Calculated properties

crystal; symmetry; system; theory; remark; result
CdSO4·H2O; P21/c; interstitial Cd; r2SCAN with HSE06 band edges; -; "(+2/0) thermodynamic transition level above the valence band edge 4.04 eV; (+2/0) thermodynamic transition level below the conduction band edge 1.58 eV; (0/-1) thermodynamic transition level above the valence band edge 4.67 eV; (0/-1) thermodynamic transition level below the conduction band edge 0.96 eV; (-1/-2) thermodynamic transition level above the valence band edge 4.90 eV; (-1/-2) thermodynamic transition level below the conduction band edge 0.72 eV"
KMnBr2F; P4/mmm, no. 123; -; r2SCAN+U+rVV10; -; largest on-site spin moment (sphere-integrated) 4.08 Bohr magnetons
NaICl2; C2/c, no. 15; -; r2SCAN+D4; -; volume 29.8 Å³/atom
YScAl2N4 (yttrium scandium aluminum nitride); C2/m, no. 12; (001)-plane biaxial strain: +1.5%; DFT (r2SCAN); -; "a-axis lattice constant 10.35 Å; unit cell dimension b 3.139 Å; lattice constant c 5.410 Å; crystal density 4.686 g/cm3; mean distance to the closest neighbouring atom 2.108 Å; minimum first-shell coordination distance d_min of Al 2.030 Å"
YCo2Ge4 (yttrium cobalt germanide); Pnma, no. 62; -; DFT (r2SCAN); -; "mean atoms-in-molecules (AIM) basin volume for Y 14.2 Å3; mean atoms-in-molecules (AIM) basin volume for Co 13.2 Å3; mean atoms-in-molecules (AIM) basin volume for Ge 17.0 Å3"
Ru4Ir5Zn intermetallic; P4/mmm, no. 123; -; DFT (r2SCAN); -; formation energy from the elements -0.07 eV per atom
CaBi2O6 (calcium bismuth oxide); P-31m, no. 162; (11-20) facet, t_film = 8.3 Å; DFT (LDA); doubtful: it includes the strain energy of another functional's geometry; surface energy per unit area 1.27 J/m^2
Sr2CuIn8 intermetallic; P4/mmm, no. 123; -; DFT (r2SCAN); -; "small-sphere absorption in water over the 400–700 nm range 12 μm²/μm³; small-sphere absorption in water over the 700–1350 nm range 2.4 μm²/μm³"